First-principles data

We ran r2SCAN on PrMgCo4 (F-43m) and found that its unit cell volume (Z = 4) is 362.9 Å³.
When TiMoAgCu2 (I4mm) is calculated with MACE-MPA-0 (machine-learned potential), the cell volume V (Z = 2) is 149.1 Å³.